DFT results

Al$_3$In$_2$ZnY$_3$ (#189) was studied in SevenNet-l3i5 (machine-learned potential), where its volume equals 22.4 A^3/atom.

Within DFT-r2SCAN, B$_7$AsP$_6$ (#5) is found to have a volume of 11.9 A^3/atom.

Ga$_3$CuSr$_2$ (#69) was studied in DFT-r2SCAN, where its volume equals 24.7 A^3/atom.

Within DFT-r2SCAN, Sn$_2$NbTiAs$_2$ (#99) is found to have a volume of 19.9 A^3/atom.

TaRbCl$_6$ (#166) was studied in r2SCAN+rVV10, where its volume equals 27.8 A^3/atom.

Within DFT-r2SCAN, Mg$_5$YBa$_4$ (#123) is found to have a volume of 38.4 A^3/atom.

Within DFT-r2SCAN, Al$_3$Au$_5$Sr$_2$ (#72) is found to have a volume of 21.6 A^3/atom.

Within PET-OMat-S (machine-learned potential), Cd$_3$Pb$_3$S$_2$Te$_4$ (#99) is found to have a volume of 30.3 A^3/atom.

Hf2RhNiCu2Al2 (P-4m2) was studied in PET-OMat-S (machine-learned potential), where its volume equals 14.9 A^3/atom.

SrAuAs (P63/mmc) was studied in TPSS, where its volume equals 25.0 A^3/atom.

LaCaTeSe (#123) (superlattice, 1/1 stacking) was studied in PET-OMAD-S (machine-learned potential), where its volume equals 29.5 A^3/atom.

Within r2SCAN+U+rVV10, VMg$_3$Cl$_8$ (#166) is found to have a volume of 22.0 A^3/atom.

Within r2SCAN+U, Sr5Ti4MoO15 (Cmmm) is found to have a volume of 12.1 A^3/atom.

Sr7Pa4HfF44 (P1) was studied in DFT-r2SCAN, where its volume equals 15.8 A^3/atom.

Within DFT-r2SCAN, AuCu$_3$Pd (#15) is found to have a volume of 13.4 A^3/atom.

Within DFT-r2SCAN, Hf5TiC6 (C2/m) is found to have a volume of 12.1 A^3/atom.